Calculated properties

crystal  symmetry  theory  remark  bulk modulus K [GPa]
Ta6MoPt intermetallic  I4/mmm  r²SCAN  -  230
Bi2ZnFeO6 (bismuth zinc iron oxide)  R3  r2SCAN+U  -  118
Ca2MgMnSe4 (calcium magnesium manganese selenide)  P2/m  r²SCAN  -  60
NdCo2B2 (neodymium cobalt boride)  I4/mmm  r²SCAN  -  151
La2Ir4AuSn3  P-4m2  r²SCAN  -  138
wurtz-stannite CdLi2SiS4  -  r²SCAN  -  44
LuBiO4 (lutetium bismuth oxide)  P2/c  HSE06  doubtful  153
Mg5Pd4Ag intermetallic  P4/mmm  r²SCAN  -  94